With r²SCAN, we obtain for Ir16Si15Sb (Cm) a volume of the unit cell (64 atoms) of 926.7 Å³.
With r²SCAN, we obtain for Li2MgO8P2Sr (P-3, no. 147) a volume of the unit cell (14 atoms) of 148.8 Å³.
Calculations on γ-CuI (F-43m) with r2SCAN+D4 yield a volume of the unit cell of 215.2 Å³, a number of atoms in the cell of 8 and a volume per atom of 26.90 Å³.
Calculations on Ag2ICl (R-3m) with r2SCAN+rVV10 yield a volume of the unit cell (hexagonal axes) of 291.2 Å³ and a number of formula units Z of 3.
Calculations on zircon O4ScV with r2SCAN+U yield a volume of the unit cell (24 atoms) of 281.5 Å³ and a volume per atom of 11.73 Å³.
With r²SCAN, we obtain for intermetallic RaAl4 (I4/mmm, no. 139) a volume of the unit cell (10 atoms) of 246.8 Å³.
Calculations on sodium bismuth titanium oxide (NaBiTi2O6) (Pc, no. 7) with r²SCAN yield a volume of the unit cell of 236.2 Å³, a number of atoms in the cell of 20 and a volume per atom of 11.81 Å³.
Calculations on Co6Pd (C2/m) with MEAM (force field) yield a volume of the unit cell (Z = 2) of 164.6 Å³.